First-principles data

We ran r2SCAN with HSE06 band edges on a SnP₃/4H-SiC(0001) Schottky junction (remark: this method failed its lab check) and found that its electron barrier is 0.61 eV and its hole barrier is 2.52 eV.

When FeCoAl₂ [#225] is calculated with DFT-LDA, the lowest optical phonon at the zone centre (negative if imaginary) is 247.0 cm⁻¹.

When Sr₃GeP₄ [#62] is calculated with r2SCAN+rVV10, the elastic constant (C11) is 86.5 GPa, the elastic constant (C12) is 34.8 GPa, the elastic constant (C13) is 16.5 GPa, the elastic constant (C22) is 99.6 GPa, the elastic constant (C23) is 25.3 GPa and the elastic constant (C33) is 91.9 GPa.

We ran r2SCAN+U+rVV10 on Co(H₃PO₄)₂(H₂PO₄)₂ [#2] and found that its energy above hull is 0.0 meV/atom and its density is 2.57 g/cm³.

When BaZnSn₂F₈ [#2] is calculated with r2SCAN and r2SCAN+rVV10, the highest polar longitudinal frequency is 477 cm-1.

When n-type carriers in cubic double perovskite Ba₂ScTaO₆ is calculated with r2SCAN+SOC, the highest power factor over relaxation time (300 K) is 17 ×10¹⁰ W/(m K² s), the highest power factor over relaxation time (600 K) is 53 ×10¹⁰ W/(m K² s) and the highest power factor over relaxation time (900 K) is 91 ×10¹⁰ W/(m K² s).

When Al-doped La₂O₃ glass (12 cation % Al) is calculated with r2SCAN+rVV10 (remark: a learned potential made the glass), the Cahill-Pohl minimum thermal conductivity at 300 K is 0.73 W/(m K), the Cahill-Pohl minimum thermal conductivity at high temperature is 0.79 W/(m K), the longitudinal speed of sound is 4.57 km/s and the transverse speed of sound is 2.30 km/s.

We ran r2SCAN+rVV10 on SiN₀.₁₃₆ glass (2.424 g/cc) (remark: a learned potential made the glass; this method failed its lab check; its conductivities tend to be low) and found that its Allen-Feldman thermal conductivity at 300 K is 0.796 W/(m K) and its thermal diffusivity at 300 K is 0.454 mm²/s.